Crystal; Space group; Case; Method; Remark; Result; experiment
Co1 Ni5; P-62m, #189; -1% equibiaxial strain in (0001); PBEsol+DMFT; -; "maximum long-time d-shell magnetic moment in the paramagnetic phase 1.241 μ_B; maximum instantaneous local moment of a d shell 1.740 μ_B; effective mass enhancement 2.413"; -
Cs3Ce2PuSe6; C2/m; -; r²SCAN+rVV10 shifted to the HSE06 gap; -; "refractive index (589 nm, nearly ⊥ ab plane) 2.08; n(589 nm) at 3° from the a axis 2.19; refractive index at 589 nm for light polarized along b 2.21"; -
Cu2 Ni1; Pnma, #62; -; r2SCAN; -; "ω_p 4.64 eV; r.m.s. Fermi speed 4.25 ×10⁵ m/s; bulk resistivity × electron mean free path 10.9 ×10⁻¹⁶ Ω m²; lowest plasma frequency ω_p 4.20 eV; maximum plasma frequency 5.10 eV; figure of merit ρλ along the optimal transport axis 9.17 ×10⁻¹⁶ Ω m²"; -
Ca2 Li1 Pu1 S4; P2/m, #10; -; r²SCAN shifted to the HSE06 gap; -; "theoretical offset of the absorption onset above the band gap 0.10 eV; energy at which direct absorption first reaches 10 per micrometre 3.41 eV; absorption coefficient at 589 nm from direct transitions 3.7 per μm; ideal PCE at 0.5 μm absorber thickness (direct transitions only) 25.8 %"; -
hexagonal Zr (0001)/monoclinic Y2Si2O7 (110); -; -; r²SCAN+rVV10 with HSE06 band edges; this method failed a lab check: a barrier's change between two metals on one substrate; "E_c − E_F at the interface 1.32 eV; E_F − E_v at the interface 5.30 eV"; -
Mg2 Pt1 Zn3; R-3m, #166; -; r2SCAN; -; "optical dielectric constant (real part, 633 nm) -12; Im(ε) at 633 nm 22"; -
CaZrBi2; R-3m; -; r²SCAN+rVV10; -; "C11 94.0 GPa; C12 28.8 GPa; C13 42.5 GPa; C33 82.1 GPa; C44 45.7 GPa; C14 19.6 GPa"; -
Ba5 O6 Sr1; C2/m, #12; hole carriers; HSE06+SOC; -; "Seebeck coefficient (1e+18 cm⁻³ doping, 300 K) 667 μV/K; Seebeck coefficient (1e+19 cm⁻³ doping, 300 K) 470 μV/K; Seebeck coefficient (1e+20 cm⁻³ doping, 300 K) 283 μV/K; Seebeck coefficient (1e+21 cm⁻³ doping, 300 K) 130 μV/K"; -
Mo2 Se6 Sn1; Cm, #8; -; r²SCAN+D3(BJ); -; theoretical energy gap 0.00 eV; -
V1 W2; Fmmm, #69; -; r2SCAN; -; "optical dielectric constant (real part, 633 nm) -1.9; Im(ε) at 633 nm 25"; -
Al3 Fe1 Mn2; P4/mmm, #123; -; r²SCAN+DMFT at 600 K with a fixed double counting; -; "change in resistivity ρ on lowering the assumed scattering rate from Γ to Γ/10 9 %; DMFT power factor in the paramagnetic state at 600 K 0.0 μW/(cm K²); κ_el (DMFT, PM phase, T = 600 K) 11.3 W/(m·K)"; -
Nb8Mn; I4/mmm; (211) surface; r2SCAN; -; γ_surf 2.43 J m⁻²; -
Ca3 Ga1; P42/n, #86; -; r2SCAN; -; electronic density of states at the Fermi level N(E_F) 0.54 per eV per atom; -
Sr3La3Al3Ti2ReO18; Cm; -; HSE06; -; "maximum atomic magnetic moment μ_max 1.40 μ_B; magnetization 0.00 T; energy gain of the FM state over the most stable alternative spin configuration -36 meV per magnetic atom"; -
ordered Na0.5Li0.5BNH5; P-1, #2; point defect V_N, lattice site 2i, frac. coords [0.11, 0.76, 0.14]; r²SCAN with HSE06 band edges; -; "no-phonon line energy for hole trapping by the defect in charge state -1 3.10 eV; d_FC (hole capture, initial charge state -1) 1.47 eV; avg. phonon energy (h⁺ capture at q = -1) 77 meV; lower bound on the Huang–Rhys factor S for hole capture in charge state -1 19.1; classical activation energy for non-radiative capture of a hole by the defect with charge -1 0.45 eV; luminescence band maximum for radiative capture of a hole by the defect with charge -1 1.63 eV"; -
boron phosphide; R-3m, #166; -; r2SCAN; -; "wavenumber ν̃ of the most intense IR line 634 1/cm; IR intensity of the most intense mode 109 km/mol; sum of IR intensities 135 km/mol; highest polar LO phonon frequency 767 1/cm"; BP (F-43m): zone-centre LO phonon = 830 cm⁻¹ (298 K)
As2 La1 O2 Y1 Zn2; P4mm, #99; point defect V_As, lattice site 1a (0 0 0.46), growth environment most favourable for its incorporation; r²SCAN with HSE06 band edges; -; "formation energy in the +1 charge state with the Fermi level at the valence band maximum 0.55 eV; formation energy in the 0 charge state with the Fermi level at the valence band maximum 1.66 eV; formation energy in the -1 charge state with the Fermi level at the valence band maximum 2.83 eV; formation energy in the -2 charge state with the Fermi level at the valence band maximum 4.03 eV; formation energy in the -3 charge state with the Fermi level at the valence band maximum 5.38 eV"; -
C1 Cu1 Nb2 S2; P3m1, #156; at p = 10 GPa; LAK; -; mean density of states in a window of roughly ±0.2 eV centred on E_F 0.232 states/eV per atom; -
HfTi3CN3; Pm-3m; -; r2SCAN; -; "unscreened intraband plasma energy 6.45 eV; lowest plasmon frequency 15.32 eV; plasmonic quality factor −ε_1/ε_2 at 633 nm 0.84; absorptance averaged over the solar spectrum in the opaque limit 36 %; fraction of daylight transmitted by a 10-nm-thick film 63 %; average interband dielectric loss factor ε″ over the 800–2500 nm band 13"; -
amorphous Al39Si31Hf21Zr9 oxynitride with 50% N; -; -; r²SCAN+rVV10; a learned potential made the glass; "harmonic heat capacity at 500 K 0.584 J/g·K; harmonic heat capacity at 600 K 0.615 J/g·K"; -
Ir1 Ta8 Ti2; C2/m, #12; -; r2SCAN; -; "average partial charge on titanium by Bader partitioning 1.00 e; average partial charge on tantalum by Bader partitioning 0.03 e; average partial charge on iridium by Bader partitioning -2.20 e"; -
CsPuCl14; C2; -; r²SCAN+rVV10; -; "ω_p 1.87 eV; r.m.s. Fermi speed 3.69 ×10⁵ m/s; bulk resistivity × electron mean free path 90.2 ×10⁻¹⁶ Ω m²; maximum plasma frequency 3.23 eV; figure of merit ρλ along the optimal transport axis 31.6 ×10⁻¹⁶ Ω m²; transport spin polarization -32 %"; -
Ag1 S2 Y1; P3m1, #156; CB electrons; r²SCAN+SOC; -; "Seebeck coefficient (1e+18 cm⁻³ doping, 600 K) -722 μV/K; Seebeck coefficient (1e+19 cm⁻³ doping, 600 K) -524 μV/K; Seebeck coefficient (1e+20 cm⁻³ doping, 600 K) -328 μV/K; Seebeck coefficient (1e+21 cm⁻³ doping, 600 K) -152 μV/K"; -
Ba1 Mg2 Te3; P-3m1, #164; -; r2SCAN; -; enthalpy of formation -1.29 eV atom⁻¹; -
BaTiO3; Amm2; S substituting for O (next to 2 Ti), 1 in 24; PBEsol; -; energy of substitution 3.97 eV; -
C15H19AuClN3O; P21, #4; -; r²SCAN+rVV10; -; "E_hull 201 meV atom⁻¹; cohesive energy of the solid 4.68 eV atom⁻¹; crystal density 2.07 g cm⁻³; formation energy per atom including spin-orbit coupling -0.115 eV atom⁻¹"; -
ZnGa2GeN4; Pm; -; PBEsol; doubtful; "average electronic part of the relative permittivity 6.253; zero-frequency electronic refractive index (directional average) 2.501"; -
Gd1 Mn1 Ni4; F-43m, #216; -; r2SCAN; -; "modulus of rigidity 58 GPa; Young's modulus of elasticity 154 GPa"; -
VTiNbS6; Cm; -2.25% uniaxial strain along [010], other dimensions held; HSE06+D3(BJ); -; highest spin moment of any atom 1.383 μ_B; -
Au2 La8 Zn1; C2/m, #12; -; r2SCAN; -; density of states at the Fermi level with spin-orbit coupling 1.01 per eV per atom; -
ordered Mg0.25Cd0.25Zn0.5Se; I-42m, #121; point defect V_Mg; r²SCAN+rVV10 with HSE06 band edges; further charges may be stable; PL band width W(300 K) for electron capture by the -1 state 0.36 eV; -
CsNpI4; C2/c; -; r²SCAN+U; -; "average partial charge on cesium by Bader partitioning 0.85 e; average partial charge on neptunium by Bader partitioning 1.86 e; average partial charge on iodine by Bader partitioning -0.68 e"; -